DFT results

Formula & Space group & Case & Functional & Result \\
\hline
ReK2I6 & P2_1/c & calculated at 300 K & r²SCAN+rVV10 & cubic-to-harmonic force ratio in percent at classical thermal displacements 24; 4ph percentage of the scattering rate of heat-carrying modes 18; tunnelling contribution as a percentage of thermal conductivity 25 \\
BeO & P63/m & at 600 K & DFT-r2SCAN & cubic-to-harmonic force ratio in percent at classical thermal displacements 18; 4ph percentage of the scattering rate of heat-carrying modes 8; tunnelling contribution as a percentage of thermal conductivity 3 \\
CaZrO3 & R3c & at 600 K & DFT-r2SCAN & cubic-to-harmonic force ratio in percent at classical thermal displacements 21; 4ph percentage of the scattering rate of heat-carrying modes 9; tunnelling contribution as a percentage of thermal conductivity 15 \\
VCu3Se4 & P-43m & calculated at 600 K & DFT-r2SCAN & cubic-to-harmonic force ratio in percent at classical thermal displacements 27; 4ph percentage of the scattering rate of heat-carrying modes 21; tunnelling contribution as a percentage of thermal conductivity 3 \\
In2MgTe4 & I-4 & calculated at 300 K & r²SCAN+rVV10 & cubic-to-harmonic force ratio in percent at classical thermal displacements 20; 4ph percentage of the scattering rate of heat-carrying modes 11; tunnelling contribution as a percentage of thermal conductivity 1 \\
YBi(PO4)2 & I-4m2 & at 300 K & DFT-r2SCAN & cubic-to-harmonic force ratio in percent at classical thermal displacements 13; 4ph percentage of the scattering rate of heat-carrying modes 7; tunnelling contribution as a percentage of thermal conductivity 4 \\
Mg3(BO3)2 & Pnnm & at 300 K & DFT-r2SCAN & cubic-to-harmonic force ratio in percent at classical thermal displacements 13; 4ph percentage of the scattering rate of heat-carrying modes 5; tunnelling contribution as a percentage of thermal conductivity 4 \\
Ag2ThP2 & P-3m1 & calculated at 300 K & DFT-r2SCAN & cubic-to-harmonic force ratio in percent at classical thermal displacements 20; 4ph percentage of the scattering rate of heat-carrying modes 33; tunnelling contribution as a percentage of thermal conductivity 3 \\
SrYAgSe3 & P21/m & at 600 K & r²SCAN+rVV10 & cubic-to-harmonic force ratio in percent at classical thermal displacements 29; 4ph percentage of the scattering rate of heat-carrying modes 16; tunnelling contribution as a percentage of thermal conductivity 28 \\
LiMoRuGa & F-43m & at 600 K & DFT-r2SCAN & cubic-to-harmonic force ratio in percent at classical thermal displacements 17; 4ph percentage of the scattering rate of heat-carrying modes 16; tunnelling contribution as a percentage of thermal conductivity 2 \\
Ho2HfS5 & Pnma & at 300 K & DFT-r2SCAN & cubic-to-harmonic force ratio in percent at classical thermal displacements 15; 4ph percentage of the scattering rate of heat-carrying modes 4; tunnelling contribution as a percentage of thermal conductivity 9 \\
BiCd2SbO6 & R3 & at 300 K & DFT-r2SCAN & cubic-to-harmonic force ratio in percent at classical thermal displacements 16; 4ph percentage of the scattering rate of heat-carrying modes 9; tunnelling contribution as a percentage of thermal conductivity 15 \\
In2Ca3Si3O12 garnet & - & calculated at 600 K & DFT-r2SCAN & cubic-to-harmonic force ratio in percent at classical thermal displacements 20; 4ph percentage of the scattering rate of heat-carrying modes 8; tunnelling contribution as a percentage of thermal conductivity 39 \\
WMoF6 & R-3 & at 300 K & r²SCAN+U & cubic-to-harmonic force ratio in percent at classical thermal displacements 20; 4ph percentage of the scattering rate of heat-carrying modes 14; tunnelling contribution as a percentage of thermal conductivity 5 \\
Zn2Ca2P3 & C2/m & calculated at 300 K & DFT-r2SCAN & cubic-to-harmonic force ratio in percent at classical thermal displacements 21; 4ph percentage of the scattering rate of heat-carrying modes 6; tunnelling contribution as a percentage of thermal conductivity 8 \\
MoO3 & Pc & calculated at 600 K & DFT-r2SCAN & cubic-to-harmonic force ratio in percent at classical thermal displacements 20; 4ph percentage of the scattering rate of heat-carrying modes 18; tunnelling contribution as a percentage of thermal conductivity 28 \\
CoTb7I12 & R-3 & calculated at 600 K & r²SCAN+rVV10 & cubic-to-harmonic force ratio in percent at classical thermal displacements 29; 4ph percentage of the scattering rate of heat-carrying modes 12; tunnelling contribution as a percentage of thermal conductivity 24 \\
In3TlS5 & C2/m & calculated at 300 K & DFT-r2SCAN & cubic-to-harmonic force ratio in percent at classical thermal displacements 19; 4ph percentage of the scattering rate of heat-carrying modes 20; tunnelling contribution as a percentage of thermal conductivity 35 \\
BiCuO3 & P21/c & at 600 K & DFT-r2SCAN & cubic-to-harmonic force ratio in percent at classical thermal displacements 22; 4ph percentage of the scattering rate of heat-carrying modes 14; tunnelling contribution as a percentage of thermal conductivity 21 \\
PdHo2BaO5 & P4/mbm & calculated at 600 K & DFT-r2SCAN & cubic-to-harmonic force ratio in percent at classical thermal displacements 21; 4ph percentage of the scattering rate of heat-carrying modes 16; tunnelling contribution as a percentage of thermal conductivity 32 \\
ordered ZnTe0.5Se0.5 & R3m & calculated at 300 K & r²SCAN+rVV10 & cubic-to-harmonic force ratio in percent at classical thermal displacements 21; 4ph percentage of the scattering rate of heat-carrying modes 17; tunnelling contribution as a percentage of thermal conductivity 1 \\
SnBiLaO6 & P-31c & calculated at 300 K & DFT-r2SCAN & cubic-to-harmonic force ratio in percent at classical thermal displacements 15; 4ph percentage of the scattering rate of heat-carrying modes 4; tunnelling contribution as a percentage of thermal conductivity 5 \\
BaZn2P2O8 & P2_1/c & calculated at 300 K & DFT-r2SCAN & cubic-to-harmonic force ratio in percent at classical thermal displacements 14 \\
Sc5Si3 & P6_3/mcm & calculated at 600 K & DFT-r2SCAN & cubic-to-harmonic force ratio in percent at classical thermal displacements 20; 4ph percentage of the scattering rate of heat-carrying modes 13; tunnelling contribution as a percentage of thermal conductivity 12 \\
Ga2MgTe4 & I-42m & calculated at 600 K & r²SCAN+rVV10 & cubic-to-harmonic force ratio in percent at classical thermal displacements 28; 4ph percentage of the scattering rate of heat-carrying modes 17; tunnelling contribution as a percentage of thermal conductivity 3 \\
grattarolaite (Fe3O3(PO4)) & R3m & at 600 K & r²SCAN+U & cubic-to-harmonic force ratio in percent at classical thermal displacements 21; 4ph percentage of the scattering rate of heat-carrying modes 38; tunnelling contribution as a percentage of thermal conductivity 31 \\
Ca6P3N & R-3 & calculated at 600 K & r²SCAN+rVV10 & cubic-to-harmonic force ratio in percent at classical thermal displacements 25; 4ph percentage of the scattering rate of heat-carrying modes 11; tunnelling contribution as a percentage of thermal conductivity 25 \\
Fe5CuO8 & F-43m & calculated at 600 K & r²SCAN+U & cubic-to-harmonic force ratio in percent at classical thermal displacements 25; 4ph percentage of the scattering rate of heat-carrying modes 16; tunnelling contribution as a percentage of thermal conductivity 14 \\
chalcopyrite GaAgSe2 & - & calculated at 300 K & r²SCAN+rVV10 & cubic-to-harmonic force ratio in percent at classical thermal displacements 22; 4ph percentage of the scattering rate of heat-carrying modes 34; tunnelling contribution as a percentage of thermal conductivity 20 \\
RhPrO3 & Pnma & calculated at 300 K & DFT-r2SCAN & cubic-to-harmonic force ratio in percent at classical thermal displacements 16; 4ph percentage of the scattering rate of heat-carrying modes 7; tunnelling contribution as a percentage of thermal conductivity 5 \\
KNaSmNbO5 & P4/nmm & at 300 K & DFT-r2SCAN & cubic-to-harmonic force ratio in percent at classical thermal displacements 16; 4ph percentage of the scattering rate of heat-carrying modes 12; tunnelling contribution as a percentage of thermal conductivity 14 \\
Hg2As3Br & C2/c & calculated at 600 K & r²SCAN+rVV10 & cubic-to-harmonic force ratio in percent at classical thermal displacements 24; 4ph percentage of the scattering rate of heat-carrying modes 43; tunnelling contribution as a percentage of thermal conductivity 28 \\